Be71Au in P-62m by r²SCAN => total magnetic moment 0.00 μB/formula unit
W7TiC in P4/mmm by r²SCAN => total magnetic moment 0.00 μB/formula unit
AlLiF4 in I-4m2 by r²SCAN => total magnetic moment 0.00 μB/formula unit
Ac2Pd5Ag in I4/mmm by r²SCAN => total magnetic moment 0.00 μB/formula unit
VTe2 in C2/m by r2SCAN+rVV10 => total magnetic moment 1.30 μB/formula unit
scheelite-type Mo2SmNaO8 in I-4 by HSE (remark: 4f moments left out) => total magnetic moment 0.00 μB/formula unit
Rh18Zn10GeB8 in P4/mbm by r²SCAN => total magnetic moment 0.00 μB/formula unit
Fe4TiSc in F-43m by AM05 (remark: doubtful) => total magnetic moment 6.22 μB/formula unit
ScY3O6 in Ia-3 by r²SCAN => total magnetic moment 0.00 μB/formula unit
Cr2LaBO6 in R32 by HSE => total magnetic moment 0.00 μB/formula unit
MoO3 in P212121 by r²SCAN => total magnetic moment 0.00 μB/formula unit
Ga2TeS2 in I4_1md by r2SCAN+rVV10 => total magnetic moment 0.00 μB/formula unit
skutterudite Ir2Sn3Te3 in R-3 by r²SCAN => total magnetic moment 0.00 μB/formula unit
CoLiCs2Cl6 in P-3m1 by r²SCAN => total magnetic moment 0.00 μB/formula unit
Mn2BaGe2 in I4/mmm by LDA (remark: other calculations of this phase find no net moment) => total magnetic moment 3.89 μB/formula unit
Mn2Sr3O5 in Immm by PBE+U (remark: another spin order may be lower) => total magnetic moment 9.0 μB/formula unit